First-principles data

According to r2SCAN+rVV10, Cd2MgSe2S (space group Cmc2_1) (temperature: 300 K) has a lattice contribution to the thermal conductivity of 4.1 W/mK, a κ_lat without phonon-isotope scattering of 4.2 W/mK, a lattice thermal conductivity including grain-boundary scattering (100 nm grains) of 2.0 W/mK, a phonon thermal diffusivity of 2.8 mm²/s, a ρc_v of 1.47 MJ/(m³ K) and a heat-capacity-weighted phonon–phonon linewidth in per cent of frequency of 1.8.
At the r2SCAN+U level, orthorhombic lanthanum iron oxide (temperature: 300 K) shows a lattice contribution to the thermal conductivity of 4.9 W/mK, a κ_lat without phonon-isotope scattering of 5.0 W/mK, a lattice thermal conductivity including grain-boundary scattering (100 nm grains) of 3.2 W/mK, a phonon thermal diffusivity of 1.8 mm²/s, a ρc_v of 2.78 MJ/(m³ K) and a heat-capacity-weighted phonon–phonon linewidth in per cent of frequency of 2.9.
At the r²SCAN level, RuGd3O7 (space group Cmc2_1) (temperature: 300 K) shows a phonon thermal conductivity along the a axis of 1.9 W/mK, a LTC along the b-axis of 1.5 W/mK and a lattice thermal conductivity along [001] of 3.2 W/mK.
According to r2SCAN+U, Ca3Mn2Si4O14 (space group C2/c) (at 600 K) has a phonon thermal conductivity along the a axis of 1.5 W/mK, a LTC along the b-axis of 1.7 W/mK and a lattice thermal conductivity along [001] of 1.2 W/mK.
According to r²SCAN, Zn2Si2SbAs3 (space group C2) (temperature: 300 K) has a phonon thermal conductivity along the a axis of 16 W/mK, a LTC along the b-axis of 16 W/mK and a lattice thermal conductivity along [001] of 17 W/mK.
At the r2SCAN+rVV10 level, Cu2CdGeTeSe3 (space group Cm) (at 300 K) shows a lattice contribution to the thermal conductivity of 3.7 W/mK, a κ_lat without phonon-isotope scattering of 3.7 W/mK, a lattice thermal conductivity including grain-boundary scattering (100 nm grains) of 1.8 W/mK, a phonon thermal diffusivity of 2.2 mm²/s, a ρc_v of 1.65 MJ/(m³ K) and a heat-capacity-weighted phonon–phonon linewidth in per cent of frequency of 3.2.
According to r²SCAN, Na2Se2O7 (space group P-1) (at 300 K) has a LTC along the b-axis of 1.1 W/mK.
At the r²SCAN level, Nd3CuGeS7 (space group P63) (at 300 K) shows a phonon thermal conductivity along the a axis of 2.2 W/mK, a LTC along the b-axis of 2.2 W/mK and a lattice thermal conductivity along [001] of 2.9 W/mK.
At the r2SCAN+U level, monoclinic ferric niobate (space group P2/c) (temperature: 600 K) shows a lattice contribution to the thermal conductivity of 4.2 W/mK, a κ_lat without phonon-isotope scattering of 4.2 W/mK, a lattice thermal conductivity including grain-boundary scattering (100 nm grains) of 3.5 W/mK, a phonon thermal diffusivity of 1.2 mm²/s, a ρc_v of 3.49 MJ/(m³ K) and a heat-capacity-weighted phonon–phonon linewidth in per cent of frequency of 4.8.
At the r²SCAN level, NpMgCa2N4 (space group I4/mmm) (temperature: 300 K) shows a lattice contribution to the thermal conductivity of 9.8 W/mK, a κ_lat without phonon-isotope scattering of 9.9 W/mK, a lattice thermal conductivity including grain-boundary scattering (100 nm grains) of 5.5 W/mK, a phonon thermal diffusivity of 4.1 mm²/s, a ρc_v of 2.42 MJ/(m³ K) and a heat-capacity-weighted phonon–phonon linewidth in per cent of frequency of 3.5.
At the r²SCAN level, Ba7NbB6O18 (space group R-3) (temperature: 300 K) shows a phonon thermal conductivity along the a axis of 0.99 W/mK, a LTC along the b-axis of 0.99 W/mK and a lattice thermal conductivity along [001] of 1.1 W/mK.
At the r2SCAN+U level, NiY2B4O10 (space group P2_1/c) (temperature: 600 K) shows a lattice contribution to the thermal conductivity of 6.2 W/mK, a κ_lat without phonon-isotope scattering of 6.3 W/mK, a lattice thermal conductivity including grain-boundary scattering (100 nm grains) of 4.7 W/mK, a phonon thermal diffusivity of 1.6 mm²/s, a ρc_v of 3.88 MJ/(m³ K) and a heat-capacity-weighted phonon–phonon linewidth in per cent of frequency of 2.1.